DFT results

Formula  Symmetry  System  Method  Mean atomic volume [Å^3/atom]
CoNiCu8  P2/m  -  DFT (PBEsol)  11.1
monoclinic RbCuScCl6  C2  -  r²SCAN+rVV10  28.1
monoclinic Ag3Cd2Cl8  C2/m  -  r²SCAN+rVV10  24.0
Ag3TaSSe3  R3m  -2% biaxial strain in the (11-20) plane  hybrid DFT (HSE06)  29.9
tetragonal AgLaPt  P4/nmm  -  MACE-MPA-0 (machine-learned potential)  23.2
rhombohedral Nb3Mo3SnGe  R3  -  DFT (r2SCAN)  16.7
tetragonal MnCoAsF  P4mm  -  r²SCAN+rVV10  13.6
hexagonal Zr2O  P6_3/mmc  -  DFT (r2SCAN)  16.3
trigonal SnPtS3Te  P3m1  uniaxial strain ∥ [11-20]: +1.6%  r²SCAN+rVV10  23.1
tetragonal GaAlSb2  I-42d  -  r²SCAN+rVV10  28.8
trigonal CaIrRhO6  P312  -  DFT (r2SCAN)  12.7
hexagonal YAgGa  P-6m2  -  DFT (r2SCAN)  21.1